Tl2Te3 (C2/c); r²SCAN+rVV10; mean on site force constant (Tl) 20 N/m; mean on site force constant (Te) 59 N/m
indium monosulfide (R3m); r²SCAN; nearest neighbours (In–S) 2.58 Å
Ba₃Al₂Sn₃ (Cmcm); r²SCAN; resistivity times mean free path along worst axis 144 ×10⁻¹⁶ Ω m²
Mg₃Ag₄Al₂ (C2/m); r²SCAN; mean Bader charge (Mg) 1.57 e; mean Bader charge (Ag) -1.49 e; mean Bader charge (Al) 0.63 e
KPbCoCl5 (C2/c); HSE; calculated least direct gap 4.03 eV; calculated band gap with spin-orbit coupling 3.89 eV
amorphous Y2O3, C on O's site, mean over sites; HSE (remark: this method missed its lab check; a learned potential made the glass); vertical level above valence band (charge 0 to +1) 2.06 eV; vertical level below conduction band (charge 0 to +1) 3.14 eV; vertical level above valence band (charge -1 to 0) 1.94 eV; vertical level below conduction band (charge -1 to 0) 3.26 eV; vertical level above valence band (charge -1 to -2) 4.52 eV; vertical level below conduction band (charge -1 to -2) 0.68 eV
FeIr₃ (I4/mmm); r²SCAN; mean interband ε2 from 800 to 2500 nm 68
zinc telluride; AMSET without the carriers' screening of phonons (r²SCAN's bands fitted to HSE06's, with spin-orbit coupling); share of polar phonons in the pure crystal's scattering of holes at 900 K 93 %; ratio of the best axis's peak power factor with holes at 900 K by AMSET to the worst axis's at that doping 1.0; peak power factor with holes at 900 K by AMSET along the best axis 20.4 μW/(cm K²); conductivity with 10¹⁹ holes per cm³ at 900 K by AMSET 38 S/cm; mobility with 10¹⁹ holes per cm³ at 900 K by AMSET 23 cm²/(V s)
double perovskite La₂MgRhO₆; PBEsol+U (remark: without LO-TO splitting); highest zone-center phonon frequency 665 cm⁻¹
ZrRhZn4 (F-43m); r²SCAN; net magnetic moment 0.17 μB per atom
LiMgPtSb (F4̄3m); r²SCAN; mean Bader charge (Li) 0.86 e; mean Bader charge (Mg) 1.61 e; mean Bader charge (Pt) -1.96 e; mean Bader charge (Sb) -0.52 e
B32 LiGa(100)/hexagonal AlN(101̄0) stack; r²SCAN+rVV10; shortest distance across 1.91 Å; interface dipole -0.17 eV
NH₄VO(PO₄)·H₂O (P2₁); r²SCAN+U+rVV10 and HSE06; elastic constant (C46) 2.5 GPa
(NH₄)₂PO₃F·H₂O (P2₁/c); r²SCAN+rVV10; energy above hull 11 meV/atom; cohesive energy 3.88 eV/atom; density 1.60 g/cm³
Sn₃VBr₈ (R3̄m); r²SCAN + SOC; magnetic anisotropy constant 0.0090 MJ/m³; magnetic anisotropy energy 0.022 meV per magnetic atom
ZnMnFe₄O₈ (F4̄3m), (310) slab; r²SCAN+U; surface energy 1.40 J/m²